Formula, Space group, Method, Result
Ag3PSe4, I-42m, r2SCAN, volume of the conventional unit cell (Z = 2) 401.7 Å³
Al2CoRu, P4/mmm, PBEsol, unit cell volume (Z = 1) 49.16 Å³
Pt3Zn2, R-3m, PBEsol, "unit cell volume (hexagonal axes, Z = 3) 218.0 Å³; volume per atom 14.53 Å³"
Al3As3B4Sb4, Imm2, r2SCAN, unit cell volume (Z = 2) 569.0 Å³
TaRu2, Cmmm, LDA, unit cell volume (Z = 4) 173.8 Å³
AlCu, Fd-3m, PBEsol, volume of the conventional unit cell 214.9 Å³; number of formula units Z 8
GeBi2Sb2Te7, P-3m1, rev-vdW-DF2, volume of the unit cell 389.7 Å³; number of formula units Z 1
Bi2Ni2O5, P21/c, r²SCAN+U+rVV10, cell volume V (Z = 4) 477.4 Å³
GeO8SiZr2, I-4m2, PBEsol, cell volume V 271.8 Å³; number of formula units Z 2
Cu3Pt2, C2/m, r²SCAN+rVV10, cell volume V (10 atoms) 130.1 Å³; volume per atom 13.01 Å³
Ag2BaGa3, P6/mmm, PET-OMAD-S (machine-learned potential), cell volume (6 atoms) 123.8 Å³; volume per atom 20.64 Å³
Po2Tl, Pnnm, r²SCAN+rVV10, unit cell volume (Z = 2) 230.6 Å³